Calculations on La$_{2}$Ba$_{3}$Si$_{3}$O$_{12}$ [Ia-3d] with r²SCAN yield a cell volume of 2467 Å³ and a number of atoms in the cell of 160.
With HSE06, we obtain for GaAl$_{2}$Zn$_{3}$Ir$_{6}$ [Immm] a conventional cell volume of 323.3 Å³, a number of formula units Z of 2 and a volume per atom of 13.47 Å³.
With r²SCAN, we obtain for SnPb$_{5}$CaGeO$_{2}$ [Amm2] a volume of the conventional unit cell of 497.9 Å³ and a number of formula units Z of 2.
With r²SCAN, we obtain for ordered Hf$_{2}$Pt$_{2}$Al$_{0.5}$In$_{0.5}$Sb [I-4] a cell volume V (24 atoms) of 500.0 Å³.
With r2SCAN+rVV10, we obtain for germanium monosulfide (GeS) [Ama2] a unit cell volume (8 atoms) of 173.0 Å³.
With PBE, we obtain for B11 CuTi a cell volume (4 atoms) of 57.95 Å³.
With PET-MAD-S 1.6 (machine-learned potential), we obtain for defect chalcopyrite cadmium indium telluride a volume of the conventional unit cell (14 atoms) of 507.0 Å³.
Calculations on HfGeSi$_{2}$O$_{8}$ [I-4m2] with SevenNet-0 (machine-learned potential) yield a unit-cell volume of 248.6 Å³ and a number of atoms in the cell of 24.
With PET-OMAD-S (machine-learned potential), we obtain for PbSi$_{3}$ [P-3m1] a cell volume of 194.1 Å³ and a number of formula units Z of 2.
With r²SCAN, we obtain for Au$_{4}$Mg$_{4}$Sc$_{3}$ [Immm] a volume of the conventional unit cell (22 atoms) of 445.7 Å³.
Calculations on TaMo3Be8 [P3m1] with r²SCAN yield a cell volume V of 127.7 Å³ and a number of formula units Z of 1.
With r2SCAN+U, we obtain for Fe2CrVO6 [R3] a unit cell volume (hexagonal axes, 30 atoms) of 301.8 Å³.
Calculations on FeLa$_{2}$Ba [R3m] with HSE06 yield a cell volume V (hexagonal axes) of 442.9 Å³ and a number of atoms in the cell of 12.
With PBEsol, we obtain for PtTiSi [F-43m] a unit cell volume (Z = 4) of 198.9 Å³.
Calculations on InAl$_{3}$S$_{4}$F$_{4}$ [P3m1] with r2SCAN+D3(BJ) yield a volume of the unit cell of 235.7 Å³ and a number of formula units Z of 1.
Calculations on Ti4AlN2S [P-6m2] with WC yield a unit cell volume (Z = 1) of 100.2 Å³.